Computed values

Calculations on a gallium atom occupying an aluminum lattice site (Ga_{Al}) in BaLaAl₂Ge₂ [P3̄m1] (1 in every 8 substituted) with DFT (r2SCAN) yield a density of states within about 0.4 eV of the Fermi level of 0.411 states/eV per atom. Calculations on Sn₃Te [P4/mmm] with rMS-RPBEl (remark: doubtful) yield a density of states within about 0.4 eV of the Fermi level of 0.481 states/eV per atom. Calculations on Zr₂Ni₁₂Si₇ [P3̄] (-3.6% isotropic strain within the (112̄0) plane) with AM05 yield a density of states within about 0.4 eV of the Fermi level of 0.497 states/eV per atom. With hybrid DFT (HSE06), we obtain for Mg₂Pt [I4/mcm] a density of states within about 0.4 eV of the Fermi level of 0.260 states/eV per atom. With r2SCAN+D3(BJ), we obtain for a scandium atom occupying a tantalum lattice site (Sc_{Ta}) (next to 3 S and 3 Se) in Ta₂Mo₂S₅Se₃ [P3m1] (1 in every 6 substituted) a density of states within about 0.4 eV of the Fermi level of 0.307 states/eV per atom. With hybrid DFT (HSE06), we obtain for an aluminum atom occupying a zinc lattice site (Al_{Zn}) in Ti₄ZnN₃ [P6₃/mmc] (Al doping level: 12.5%) a density of states within about 0.4 eV of the Fermi level of 0.331 states/eV per atom. Calculations on a scandium atom occupying a zirconium lattice site (Sc_{Zr}) in ZrZn₃ [Pm3̄m] (1 in every 8 substituted) with DFT (PBEsol) yield a density of states within about 0.4 eV of the Fermi level of 0.651 states/eV per atom. With hybrid DFT (HSE06), we obtain for Mg₄Hf₄Cu₃AgAu₄ [P4̄3m] a density of states within about 0.4 eV of the Fermi level of 0.346 states/eV per atom. Calculations on Pd₅ZnSe [P4/mmm] with MS0 yield a density of states within about 0.4 eV of the Fermi level of 0.344 states/eV per atom. Calculations on Ta₃W₅ [Im3̄m] with HISS yield a density of states within about 0.4 eV of the Fermi level of 0.476 states/eV per atom. Calculations on Mo₃VS₂Se₆ [Pm] with DFT (LDA) yield a density of states within about 0.4 eV of the Fermi level of 0.319 states/eV per atom. Calculations on tetragonal Pt₃Al [P4/mbm] with DFT (LDA) yield a density of states within about 0.4 eV of the Fermi level of 0.533 states/eV per atom. With DFT (PBEsol), we obtain for a lithium atom occupying a gallium lattice site (Li_{Ga}) in Ti₂GaC MAX phase (1 in every 8 substituted) a density of states within about 0.4 eV of the Fermi level of 0.486 states/eV per atom. With LDA+SOC, we obtain for Sn₂ReMoS₈ [P3m1] a density of states within about 0.4 eV of the Fermi level of 0.232 states/eV per atom. With DFT (r2SCAN), we obtain for a cadmium atom occupying a copper lattice site (Cd_{Cu}) in MgCu₂SnTe₄ [P4̄2m] (Cd doping level: 25%) a density of states within about 0.4 eV of the Fermi level of 0.194 states/eV per atom. Calculations on Mg4Au5Cu [P4/mmm] with SOGGA yield a density of states within about 0.4 eV of the Fermi level of 0.276 states/eV per atom. Calculations on Mo₁₀B₄AsP [I422] (+1% [100] uniaxial strain) with DFT (r2SCAN) yield a density of states within about 0.4 eV of the Fermi level of 0.642 states/eV per atom, an energy relative to the unstrained cell of 1.321 meV/atom and a uniaxial stress, positive in tension of 3.221 GPa. Calculations on BaVAs₂O₈ [C2/m] (P = 10 GPa) with DFT (PBEsol) yield a density of states within about 0.4 eV of the Fermi level of 0.208 states/eV per atom, a spin polarisation near the Fermi level of 95.70 % and a largest spin moment on one atom of 0.935 μB. With optB88-vdW, we obtain for Ni2GeS4 [Fd-3m] (+1.5% biaxial strain in the (001) plane) a density of states within about 0.4 eV of the Fermi level of 0.698 states/eV per atom. Calculations on a selenium atom occupying a nitrogen lattice site (Se_{N}) (site 6 of 6) in HfZr₄TiN₆ [P4mm] (1 in every 24 substituted) with hybrid DFT (HSE06) yield a density of states within about 0.4 eV of the Fermi level of 0.296 states/eV per atom. Calculations on As substituting for Ge (site 2 of 7) in SnGe6 [Imm2] (1 in 24) with DFT (r2SCAN) yield a density of states within about 0.4 eV of the Fermi level of 0.147 states/eV per atom. Calculations on W₃ZrS₇Te [P3m1] (+0.8% isotropic strain within the (0001) plane) with rev-vdW-DF2 yield a density of states within about 0.4 eV of the Fermi level of 0.170 states/eV per atom, an energy relative to the unstrained cell of 1.749 meV/atom and a mean in-plane stress, positive in tension of 1.860 GPa. Calculations on Ta₂Rh₂Cu₂Ni₃Pt₃ [R3m] (1:1 superlattice) with r2SCAN+rVV10 yield a density of states within about 0.4 eV of the Fermi level of 0.951 states/eV per atom. Calculations on a neutral Ga-on-Ag antisite in Sc4Au2AgGa [R-3m] (32-atom cell) with hybrid DFT (HSE06) yield a density of states within about 0.4 eV of the Fermi level of 0.484 states/eV per atom. With DFT (r2SCAN), we obtain for a neutral platinum vacancy (V_{Pt}) in IrPtGe₂ [P2₁/m] (32 atoms per supercell) a density of states within about 0.4 eV of the Fermi level of 0.217 states/eV per atom. Calculations on La₂YRu₃Si₆ [C2/m] with DFT (LDA) yield a density of states within about 0.4 eV of the Fermi level of 0.611 states/eV per atom. With MS0, we obtain for A15 Cr₃Rh a density of states within about 0.4 eV of the Fermi level of 1.303 states/eV per atom. With rev-vdW-DF2, we obtain for TiV3SSe7 [Pm] a density of states within about 0.4 eV of the Fermi level of 0.518 states/eV per atom, a spin polarisation near the Fermi level of 9.62 % and a largest spin moment on one atom of 0.880 μB. Calculations on a gold atom occupying a magnesium lattice site (Au_{Mg}) in magnesium plumbide [Fm3̄m] (1 in every 16 substituted) with TPSS yield a density of states within about 0.4 eV of the Fermi level of 0.203 states/eV per atom. With hybrid DFT (HSE06), we obtain for Y₃Ag₃Si₂Ge [P31m] a density of states within about 0.4 eV of the Fermi level of 0.108 states/eV per atom. Calculations on LaRhNiP₂ [Cmme] with hybrid DFT (HSE06) yield a density of states within about 0.4 eV of the Fermi level of 0.315 states/eV per atom. With DFT (r2SCAN), we obtain for a neutral manganese vacancy (V_{Mn}) in a sheet of MnAsS₄ (36 atoms per supercell) a density of states within about 0.4 eV of the Fermi level of 0.314 states/eV per atom, a spin polarisation near the Fermi level of -9.68 %, a net spin moment of the cell of 12.3 μB and a largest spin moment on one atom of 2.879 μB.